First-principles data

When CeCs3Np3S8 in No. 166 is calculated with r²SCAN+rVV10, the unit cell volume (hexagonal axes, Z = 3) is 1432 Å³. When CaY2Co2Si3O12 in I41/acd is calculated with r²SCANh, the unit cell volume (Z = 8) is 1755 Å³ and the volume per atom is 10.97 Å³. When GaIn2P3 in No. 156 is calculated with vdW-DF2, the unit-cell volume is 158.8 Å³, the number of atoms in the cell is 6 and the volume per atom is 26.47 Å³. We ran HSE06 on CaF8ZnZr in No. 82 and found that its cell volume V is 305.4 Å³ and its number of atoms in the cell is 22. We ran r²SCAN+rVV10 on MgNa2SnTe4 in No. 7 and found that its volume of the unit cell (16 atoms) is 514.7 Å³ and its volume per atom is 32.17 Å³. We ran r2SCAN on CdHg3S2Se2 in No. 166 and found that its volume of the unit cell (hexagonal axes) is 534.5 Å³ and its number of atoms in the cell is 24. We ran PBEsol on NTa in No. 194 and found that its volume of the unit cell (Z = 2) is 42.49 Å³. When Fe2O7Ti2 in No. 12 is calculated with PBE+U, the unit-cell volume is 278.1 Å³ and the number of formula units Z is 2. We ran HSE06+D3(BJ) on ZnCdN4F4 in C2/m and found that its cell volume (20 atoms) is 306.2 Å³. When CrFe2IrTi4 in No. 160 is calculated with PBE, the unit cell volume (hexagonal axes) is 328.2 Å³, the number of formula units Z is 3 and the volume per atom is 13.68 Å³. When BaS2 in I4/mcm is calculated with r2SCAN, the unit cell volume (12 atoms) is 332.3 Å³. We ran PBE on Rh3Ru in No. 194 and found that its cell volume V (Z = 2) is 111.9 Å³. When GeRu3 in No. 221 is calculated with LDA, the cell volume V (4 atoms) is 53.61 Å³ and the volume per atom is 13.40 Å³. When Cl6InPbSc in No. 149 is calculated with SevenNet-0 (machine-learned potential), the conventional cell volume is 297.9 Å³ and the number of formula units Z is 1. When CLa2 in No. 123 is calculated with WC, the cell volume V is 75.72 Å³, the number of formula units Z is 1 and the volume per atom is 25.24 Å³. We ran r2SCAN on B2Ru2Th in No. 70 and found that its conventional cell volume (40 atoms) is 594.4 Å³.